r²SCAN run on HfCo2Ni2Ga3 (P-4m2, no. 115) finished: conventional cell volume (Z = 1) = 101.1 Å³
r2SCAN+rVV10 run on BaLa2IrPdPt (Cmcm, no. 63) finished: unit cell volume = 622.3 Å³, number of formula units Z = 4
r2SCAN+rVV10 run on Hf3Te2 (I4/mmm) finished: unit cell volume = 247.6 Å³, number of formula units Z = 2
GGA-PBEsol run on BaSrAgAuO4 (P-1, no. 2) finished: volume of the conventional unit cell = 130.9 Å³, number of formula units Z = 1
HSE06+D3 run on PtS (P42/mmc) finished: volume of the unit cell = 71.96 Å³, number of atoms in the cell = 4
GGA-PBEsol run on CaHgAsI (Pmm2, no. 25) finished: unit-cell volume (4 atoms) = 154.1 Å³
GGA-PBE run on Mg2TiHfO6 (R3) finished: cell volume (hexagonal axes) = 336.9 Å³, number of atoms in the cell = 30
GGA-PBEsol run on InGaPAs (Cm) finished: cell volume = 576.5 Å³, number of formula units Z = 6, volume per atom = 24.02 Å³
r²SCAN run on YCuSTe (R-3m, no. 166) finished: unit-cell volume (hexagonal axes) = 568.1 Å³, number of atoms in the cell = 24
r2SCAN+rVV10 run on ordered GeTe0.5S0.5 (Pm, no. 6) finished: cell volume (4 atoms) = 100.8 Å³
SevenNet-0 (machine-learned potential) run on KTiF5 (Immm) finished: unit cell volume (14 atoms) = 261.0 Å³
r²SCAN run on LiCa3Fe2N3 (Cccm) finished: cell volume (36 atoms) = 560.9 Å³
r²SCAN run on Na9O2Br3 (P-3m1) finished: unit cell volume (14 atoms) = 305.5 Å³, volume per atom = 21.82 Å³
RPBE run on Fe2PtNi (P4/mmm, no. 123) finished: conventional cell volume (4 atoms) = 52.46 Å³
GGA-PBEsol run on In4GaP2As3 (R3m, no. 160) finished: unit cell volume (hexagonal axes) = 779.3 Å³, number of formula units Z = 3, volume per atom = 25.98 Å³
r2SCAN+rVV10 run on Zn3Sn3P4 (P-421m) finished: volume of the conventional unit cell = 1846 Å³, number of atoms in the cell = 80
r²SCAN run on La2Y2Sn2O (I4/mmm, no. 139) finished: volume of the unit cell (Z = 2) = 377.9 Å³
r²SCAN run on Ba3Au8 (Immm, no. 71) finished: cell volume V (Z = 2) = 588.9 Å³
r2SCAN+D3(BJ) run on PtNb2Se6 (C2/m) finished: volume of the conventional unit cell (18 atoms) = 396.4 Å³, volume per atom = 22.02 Å³
GGA-PBEsol run on chalcopyrite CuAlSe2 finished: unit cell volume (Z = 4) = 341.4 Å³
MACE-MPA-0 (machine-learned potential) run on Cs2LiOsC6N6 (Fm-3m, no. 225) finished: unit cell volume (Z = 4) = 1275 Å³
r2SCAN+rVV10 run on Ra3IBr5 (Amm2, no. 38) finished: unit-cell volume (18 atoms) = 665.1 Å³
GGA-PBEsol run on V5AlC2 (P-6m2, no. 187) finished: cell volume V (8 atoms) = 92.15 Å³
PET-OMAD-S+D3(BJ) (machine-learned potential) run on SrB2Te4 (Cccm) finished: volume of the conventional unit cell (28 atoms) = 717.5 Å³